Computed values

When In4GaN5 (I4/m) is calculated with DFT (PBEsol), the unit cell volume is 239.6 Å³ and the number of formula units Z is 2. When Ca<sub>3</sub>Cu<sub>3</sub>Ga<sub>6</sub>Sn<sub>2</sub>Si (C2) is calculated with PET-OMat-S (machine-learned potential), the unit cell volume is 604.7 Å³ and the number of formula units Z is 2. We ran r²SCAN+rVV10 on OsSbS (Fdd2) and found that its cell volume (48 atoms) is 889.9 Å³. When HgZnSeTe (R3m) is calculated with Stillinger-Weber (force field), the volume of the conventional unit cell (hexagonal axes) is 332.3 Å³, the number of formula units Z is 3 and the volume per atom is 27.69 Å³. We ran DFT (r2SCAN) on LiCuAl (P-3m1) and found that its volume of the unit cell is 81.06 Å³ and its number of atoms in the cell is 6. When K<sub>2</sub>CN<sub>2</sub> (potassium cyanamide) (C2/m) is calculated with r²SCAN+D3(BJ), the volume of the unit cell is 175.3 Å³, the number of formula units Z is 2 and the volume per atom is 17.53 Å³. We ran hybrid DFT (HSE06) on Ga4P2AsSb (I-4) and found that its conventional cell volume is 365.3 Å³ and its number of formula units Z is 2. We ran r²SCAN+rVV10 on the rubidium potassium platinum selenide Rb<sub>2</sub>K<sub>2</sub>PtSe<sub>5</sub> (Pmma) and found that its cell volume (20 atoms) is 575.8 Å³.